According to r2SCAN+U, monoclinic TiO has a crystal density of 4.77 g/cc. In the lab, it shows a density of 4.93 g/cm³ (α, monoclinic, theoretical density).

According to r²SCAN, Pd₄BaAs₃ in P4/mmm, no. 123 has a free-carrier plasma frequency of 4.20 eV, a root mean square (RMS) electron velocity on the Fermi surface of 5.12 ×10⁵ m/s, an interconnect figure of merit ρλ of 14.7 ×10⁻¹⁶ Ω m², a plasma frequency along the direction where it is lowest of 1.83 eV, a ħω_p (max) of 4.98 eV and a ρλ product along the best axis of 10.6 ×10⁻¹⁶ Ω m².

According to r2SCAN+U, RuFeBa₂O₆ in Fm3̄m, no. 225 has a max. phonon frequency of 712 cm⁻¹, an average phonon wavenumber of 297 cm⁻¹, a Debye temperature θD from the average phonon frequency of 569 K, a largest frequency gap in the phonon band structure of 106 cm⁻¹, a vibrational zero-point energy of 55.2 meV atom⁻¹ and a constant-volume specific heat capacity at 298 K of 0.390 J/g·K.

At the r2SCAN+rVV10 level, α-GeSe (under biaxial strain of -0.5% in the (001) plane) shows a lowest ω_opt(Γ) (< 0 if imaginary) of 35.16 cm⁻¹.

At the r²SCAN level, 4H-GaN (temperature: 300) shows a κL along c at 300 K (r2SCAN-BTE) of 162.67 W m⁻¹ K⁻¹. In the lab, GaN (wurtzite, P63mc) shows a thermal conductivity of 225 W/(m K) (along c, low defect density, natural isotopes).

At the HISS level, Zn₄FeMn in P4/mmm, no. 123 (uniaxial [100] strain of +1.6%, laterally clamped) shows a theoretical energy gap of 0.00 eV.

At the r2SCAN+rVV10 level, Y6Ge2SbSe3 in C2/m shows a D(EF) of 0.18 per eV per atom.

According to rVV10, C4Te6 in P21/c has a cell volume per atom of 27.4 A^3/atom.

According to r²SCAN, Ag12In3Sn in P4/mmm has a C_abs/V of a small sphere in water (400–700 nm) of 20 μm²/μm³ and a C_abs/V of a small sphere in water (700–1350 nm) of 1.5 μm²/μm³.

According to r²SCAN, Zn₄NbCr in F4̄3m, no. 216 has a cell volume per atom of 14.5 A^3/atom.

At the r²SCAN level, BaGeWO6 in P-31c (remark: has imaginary modes) shows a most imaginary phonon frequency of -16 cm⁻¹ and a max. phonon frequency of 809 cm⁻¹.

At the r2SCAN with HSE06 band edges level, a Zr monovacancy (V_Zr) in InIrZrMg in F4̄3m, no. 216 (optimal growth conditions for forming the defect) (remark: further charges may be stable) shows a defect formation energy at mid-gap of -1.09 eV.

At the r2SCAN+U level, CrMnNaF₆ in P321, no. 150 shows a valence band edge splitting ΔEv between spin channels of 0.78 eV and an energy separation between the spin-up and spin-down conduction band minima of 0.19 eV.

At the r²SCAN level, GaBaF₅ in P2₁2₁2₁, no. 19 shows a F_vib including zero-point energy at 50 K of 48 meV atom⁻¹, a F_vib including zero-point energy at 100 K of 45 meV atom⁻¹, a F_vib including zero-point energy at 200 K of 31 meV atom⁻¹, a F_vib including zero-point energy at 298 K of 8 meV atom⁻¹, a F_vib including zero-point energy at 600 K of -101 meV atom⁻¹ and a F_vib including zero-point energy at 1000 K of -305 meV atom⁻¹.

At the r2SCAN+rVV10 level, Pr₃Sr₂As₄Br in R3̄m, no. 166 (remark: 4f levels left out) shows a theoretical energy gap of 0.00 eV.

According to r2SCAN+rVV10 and r2SCAN, K2SrCdSb2 in Pmc21 has a Fröhlich coupling constant α for electrons of 0.500, an electron polaron binding energy of 8.6 meV, an e⁻ polaron eff. mass of 0.14 m_0 and a mean polar LO phonon energy of 17 meV.